Simulation summary

Hf4Te3Se5 [P3m1, #156], temperature: 300, bands: hse06, doping: 20 by Boltzmann transport with scattering in proportion to the density of states (r2SCAN's bands fitted to HSE06's, with spin-orbit coupling) -> S (n-type, 10²⁰ cm⁻³, 300 K, τ ∝ 1/DOS) -107 μV/K, S (p = 10²⁰ cm⁻³, T = 300 K, τ⁻¹ ∝ DOS) 42 μV/K
Ra3SnO [Pm-3m, #221], temperature: 300, bands: hse06, doping: 20 by Boltzmann transport with scattering in proportion to the density of states (r2SCAN's bands fitted to HSE06's, with spin-orbit coupling) -> S (n-type, 10²⁰ cm⁻³, 300 K, τ ∝ 1/DOS) -22 μV/K, S (p = 10²⁰ cm⁻³, T = 300 K, τ⁻¹ ∝ DOS) 12 μV/K